Calculated properties

Q: What does AK13 give for BrClFr [C2/m, monoclinic] (at 1 GPa)?
A: The relative permittivity εr (electronic contribution, averaged over directions) is 3.023 and the long-wavelength index of refraction (isotropic average) is 1.739.

Q: What does r²SCAN give for Hf2Mo3Si4 [P21/c]?
A: The ΔHf is -0.67 eV/atom.

Task: estimate the r2SCAN+rVV10 result for glassy Ti0.85Ba0.1Zr0.05O1.9 (remark: a learned potential made the glass).
Answer: mean Born charge of Ba 2.98 e, mean Born charge of O -2.62 e, mean Born charge of Ti 5.17 e and mean Born charge of Zr 5.59 e

Q: What does r2SCAN+rVV10 give for Pmmn Cu3Al(100) on a Pnma GdGaO3(110) substrate?
A: The shortest film–substrate distance is 1.79 Å and the interface dipole is 0.68 eV.

Q: What does r2SCAN+D4 give for silver copper thallium sulfide (AgCuTl2S4) [I-4, tetragonal]?
A: The volume is 23.6 Å3/atom.

Q: What does r²SCAN give for intermetallic Nb2VFe [P4/mmm, tetragonal]?
A: The ε′(633 nm) is 0.90 and the optical dielectric constant (imaginary part, 633 nm) is 27.

Q: What does r2SCAN+rVV10 give for BaGeSe2 [C2/c, monoclinic]?
A: The calculated direct gap Eg^dir is 1.84 eV.

Task: estimate the r²SCAN result for intermetallic Zr5InSn3 [P6_3/mcm, hexagonal].
Answer: ratio of absorption cross-section to particle volume for a small sphere suspended in water at wavelengths of 400 to 700 nm 14 μm²/μm³ and ratio of absorption cross-section to particle volume for a small sphere suspended in water at wavelengths of 700 to 1350 nm 5.2 μm²/μm³

Q: What does PBEsol+D3(BJ) give for Te [Pm-3m, cubic] (at 3 GPa)?
A: The calculated bandgap is 0.00 eV.
In the lab, Te (P3121) at ambient pressure shows a band gap of 0.32 eV (298 K).

Q: What does HSE06 give for intermetallic MgPdAgIn [F-43m, cubic]?
A: The K0 is 95 GPa.

Q: What does PBEsol give for MgCuIn [I4mm]?
A: The DOS near EF (about ±0.2 eV) is 0.270 states/eV per atom, the direction-averaged Drude plasma frequency is 7.340 eV, the basal-plane Drude plasma energy ħω_p is 8.552 eV, the c-axis unscreened plasma energy is 3.918 eV, the direction-averaged ρλ is 11.58 10⁻¹⁶ Ω m² and the resistivity–mean free path product in the basal plane is 8.749 10⁻¹⁶ Ω m².

Task: estimate the HSE06 result for TlBiSTe [R3m].
Answer: ΔHf -0.36 eV/atom

Q: What does MACE-MPA-0 (machine-learned potential) give for TiCu5 [F-43m]?
A: The lowest ω_opt(Γ) (< 0 if imaginary) is 61.28 cm⁻¹.

Q: What does HSE06 give for BaO6PdSe [P312, trigonal]?
A: The calculated direct gap Eg^dir is 3.24 eV and the calculated band gap including spin-orbit coupling is 3.19 eV.

Task: estimate the r2SCAN shifted to the HSE06 gap result for SrVH2O [I4/mcm].
Answer: lowest photon energy with direct absorption coefficient α_dir ≥ 1 μm⁻¹ 3.15 eV, calculated offset of the absorption onset above the band gap 0.28 eV, lowest photon energy with direct absorption coefficient α_dir ≥ 10 μm⁻¹ 3.31 eV, direct absorption coefficient at 589 nm 0.00 per μm and η_max of an ideal 0.5 μm thick solar cell (direct transitions only) 2.8 %

Q: What does r²SCAN give for neutral V_Al (next to 6 Al and 6 Nb) in niobium tungsten aluminum carbide (Nb3WAl2C2) [P3m1, trigonal] (periodic cell with 32 atoms)?
A: The DOS near EF (about ±0.4 eV) is 0.436 states/eV per atom.